Cu13Mg3 (P4mm) by r2SCAN meta-GGA => CIELAB lightness L* 88, color coordinate a* 2, CIELAB b* 22, C*ab 22
TiMn2Al5 (I4/mmm) by r2SCAN meta-GGA => CIELAB lightness L* 79, color coordinate a* -1, CIELAB b* 3, C*ab 3
Sn3AgCa4 (P4/mmm) by r2SCAN meta-GGA => CIELAB lightness L* 80, color coordinate a* 1, CIELAB b* 3, C*ab 3
La2MgZn4Ga3 (P-4m2) by r2SCAN meta-GGA => CIELAB lightness L* 79, color coordinate a* 1, CIELAB b* -1, C*ab 1
ordered BaIn2Ga1.5Al0.5 (P-4m2) by r2SCAN meta-GGA => CIELAB lightness L* 82, color coordinate a* -1, CIELAB b* -4, C*ab 5
Fe5Mn3 (Cmmm) by r2SCAN meta-GGA => CIELAB lightness L* 81, color coordinate a* -1, CIELAB b* 6, C*ab 6
Pd2ScSi2 (I4/mmm) by r2SCAN meta-GGA => CIELAB lightness L* 78, color coordinate a* -2, CIELAB b* 12, C*ab 13
NiYCa (Cmcm) by r2SCAN meta-GGA => CIELAB lightness L* 81, color coordinate a* -3, CIELAB b* 5, C*ab 6
Al3Ga2Zn2 (P-1) by r2SCAN meta-GGA => CIELAB lightness L* 93, color coordinate a* 0.00, CIELAB b* -1, C*ab 1
Pd4CuSn (C2/m) by r2SCAN meta-GGA => CIELAB lightness L* 81, color coordinate a* 1, CIELAB b* 5, C*ab 5
PdRh6Ti5 (Immm) by r2SCAN meta-GGA => CIELAB lightness L* 78, color coordinate a* 2, CIELAB b* -3, C*ab 4
In3RhLa3Si2 (P-62m) by r2SCAN meta-GGA => CIELAB lightness L* 76, color coordinate a* 3, CIELAB b* 0.00, C*ab 3